Calculated properties

Compound & Symmetry & Theory & Result \\
\hline
Cu4SbP10 & R3m & r²SCAN & convex hull distance ΔE_hull 25 meV/atom; cohesive energy 3.59 eV/atom; D(EF) 0.20 per eV per atom; Sommerfeld constant without mass enhancement 6.9 mJ/(mol K²); crystal density 4.21 g cm⁻³; DFT+SOC formation energy -0.127 eV/atom \\
Sc4Ru3Au & P4/mmm & r²SCAN & convex hull distance ΔE_hull 14 meV/atom; cohesive energy 5.50 eV/atom; D(EF) 0.41 per eV per atom; Sommerfeld constant without mass enhancement 7.84 mJ/(mol K²); crystal density 8.35 g cm⁻³; DFT+SOC formation energy -0.702 eV/atom \\
LaY2Ge4 & Immm & r²SCAN & convex hull distance ΔE_hull 23 meV/atom; cohesive energy 4.83 eV/atom; D(EF) 0.39 per eV per atom; Sommerfeld constant without mass enhancement 6.37 mJ/(mol K²); crystal density 6.22 g cm⁻³ \\
SrLaAuSi3 & Fmmm & r²SCAN & convex hull distance ΔE_hull 36 meV/atom; cohesive energy 4.62 eV/atom; D(EF) 0.43 per eV per atom; Sommerfeld constant without mass enhancement 6.12 mJ/(mol K²); crystal density 6.10 g cm⁻³; DFT+SOC formation energy -0.778 eV/atom \\